r2SCAN predicts that Zr4TiN5 in I4/m has an interband ε_2 at 3 eV of 1.4 and an interband ε_2 at 5 eV of 5.1.